Simulation summary

Task: estimate the HSE06 result for NiGeTe in P2_1/c, no. 14.
Answer: calculated energy gap including spin-orbit interaction 0.00 eV

Q: What does r2SCAN give for Ni2Ce3B2N3(103) in I4/mmm, no. 139 (terminated by Ce over Ni)?
A: The electron work function is 2.83 eV.

Task: estimate the r2SCAN+rVV10 result for the (201) surface of Sr4SeS3 in C2/m (ending in half a plane of Se over Sr).
Answer: outward displacement of the outermost Se atoms relative to the slab centre 0.09 angstrom

Q: What does r2SCAN with HSE06 band edges give for Cl(S) in ordered Sc2Se0.5S2.5 in C2/m, no. 12 (4i, frac. coords. 0.34 0 0.67, growth conditions minimizing the defect's E_form) (remark: Its formation energy is below zero at every Fermi level, so either the crystal takes up this defect in bulk, or a competing phase that would limit it isn't listed)?
A: The defect formation enthalpy with the Fermi energy at midgap is -1.37 eV.